{"formula": "monoclinic GdInI6", "sg": "C2, No. 5", "xc": "r2SCAN+rVV10", "hole mass within layers [m_e]": 2.2, "hole density of states mass [m_e]": 1.3, "effective density of valence states at 300 K [per cm³]": 3.9e+19, "distance to the next valence band of its spin [eV]": 0.03, "distance to the valence top of the other spin [eV]": 0.05}
{"formula": "ScCmCl6", "sg": "C2", "xc": "r2SCAN+rVV10", "hole mass within layers [m_e]": 5.0, "hole density of states mass [m_e]": 1.8, "effective density of valence states at 300 K [per cm³]": 6.3e+19, "distance to the next valence band of its spin [eV]": 0.10, "distance to the valence top of the other spin [eV]": 0.55}